DFT results

* MgSc2 (space group Cmcm): DFT (r2SCAN) reflectance (λ = 450 nm) 56 %, reflectance (λ = 550 nm) 59 %, reflectance (λ = 633 nm) 60 %, reflectance (λ = 650 nm) 60 %
* CaLaSe2 (space group I41/amd): r2SCAN+rVV10 reflectance (λ = 450 nm) 10 %, reflectance (λ = 550 nm) 12 %, reflectance (λ = 633 nm) 17 %, reflectance (λ = 650 nm) 15 %
* In4Sr (space group C2/m): DFT (r2SCAN) reflectance (λ = 450 nm) 68 %, reflectance (λ = 550 nm) 62 %, reflectance (λ = 633 nm) 62 %, reflectance (λ = 650 nm) 63 %
* Ti6Si2P (space group P-62m): DFT (r2SCAN) reflectance (λ = 450 nm) 47 %, reflectance (λ = 550 nm) 47 %, reflectance (λ = 633 nm) 59 %, reflectance (λ = 650 nm) 60 %